{"compound": "orthorhombic OsP2 (010)/SiO2 (101) (P41212) interface", "method": "r2SCAN+rVV10 with HSE06 band edges", "valence band offset (OsP2 relative to SiO2) [eV]": 3.26, "conduction band offset (OsP2 relative to SiO2) [eV]": -2.91}
{"compound": "cubic Dy2O3 (110)/rhombohedral CsGeI3 (11-20) interface", "method": "r2SCAN+rVV10 with HSE06 band edges", "remark": "4f levels left out", "valence band offset (Dy2O3 relative to CsGeI3) [eV]": -1.64, "conduction band offset (Dy2O3 relative to CsGeI3) [eV]": 2.79}
{"compound": "tetragonal ZnSnP2 (100)/tetragonal CdSnP2 (100) interface, lattice match 2", "method": "HSE06 hybrid DFT", "remark": "not checked against measurements", "valence band offset (ZnSnP2 relative to CdSnP2) [eV]": 0.04, "conduction band offset (ZnSnP2 relative to CdSnP2) [eV]": 0.56}
{"compound": "cubic Rb2O (110)/tetragonal SnO2 (110) interface", "method": "r2SCAN+rVV10 with HSE06 band edges", "valence band offset (Rb2O relative to SnO2) [eV]": 1.81, "conduction band offset (Rb2O relative to SnO2) [eV]": 1.70}